Q: What does Stillinger-Weber (force field) give for Zn3Hg3SeS3Te2 (space group Cm)?
A: The shear sound speed (polycrystalline) is 1.970 km/s and the Debye temperature derived from elastic moduli is 223.1 K.

Q: What does PET-OMat-S (machine-learned potential) give for Co6CrMn2Ge3 (space group C2/m)?
A: The shear sound speed (polycrystalline) is 3.183 km/s and the Debye temperature derived from elastic moduli is 463.0 K.

Q: What does HSE06 hybrid DFT give for Ga2AgNaS2Te2 (space group C2)?
A: The shear sound speed (polycrystalline) is 1.844 km/s and the Debye temperature derived from elastic moduli is 205.5 K.

Task: estimate the DFT (PBEsol) result for HfGeO4 (space group P21212).
Answer: shear sound speed (polycrystalline) 3.071 km/s and Debye temperature derived from elastic moduli 465.7 K

Task: estimate the PET-OMAD-S (machine-learned potential) result for InGaNAs (space group Pmn21).
Answer: shear sound speed (polycrystalline) 2.728 km/s and Debye temperature derived from elastic moduli 341.4 K

Task: estimate the DFT (PBEsol) result for AuAs (space group P21/m).
Answer: shear sound speed (polycrystalline) 1.496 km/s and Debye temperature derived from elastic moduli 190.4 K

Q: What does MACE-MPA-0 (machine-learned potential) give for Ca4CdCu3O8 (space group I4/mmm)?
A: The shear sound speed (polycrystalline) is 3.457 km/s and the Debye temperature derived from elastic moduli is 491.8 K.

Q: What does DFT (PBEsol) give for Bi3SbIn4O12 (space group Pm)?
A: The shear sound speed (polycrystalline) is 2.542 km/s and the Debye temperature derived from elastic moduli is 355.6 K.

Q: What does PET-OMAD-S (machine-learned potential) give for La2YGa3N6 (space group C2)?
A: The shear sound speed (polycrystalline) is 2.815 km/s and the Debye temperature derived from elastic moduli is 385.4 K.

Q: What does r2SCAN meta-GGA give for NiZn2Ba3O6 (space group C2)?
A: The shear sound speed (polycrystalline) is 2.457 km/s and the Debye temperature derived from elastic moduli is 320.9 K.

Q: What does PET-OMat-S (machine-learned potential) give for Ni4Co4PtFe7Pd4 (space group I4mm)?
A: The shear sound speed (polycrystalline) is 2.128 km/s and the Debye temperature derived from elastic moduli is 308.3 K.

Q: What does PET-MAD-S 1.6 (machine-learned potential) give for IrCdRbI3BrCl2 (space group P1)?
A: The shear sound speed (polycrystalline) is 1.102 km/s and the Debye temperature derived from elastic moduli is 111.5 K.